First-principles data

Q: What does r2SCAN give for NdIr3B2 in No. 191?
A: The shear modulus is 105 GPa, the Young's modulus is 277 GPa, the Poisson ratio is 0.32, the density is 15 g/cm³, the hydrostatic bulk modulus is 245 GPa and the universal anisotropy index is 2.7.

Task: estimate the r²SCAN+rVV10 with HSE06 band edges result for P6/mmm SrAg5(10-10) on P21/c Pb2O3(10-2) (remark: this method failed a lab check: a barrier's change between two metals on one substrate).
Answer: electron barrier 0.266 eV and hole barrier 1.72 eV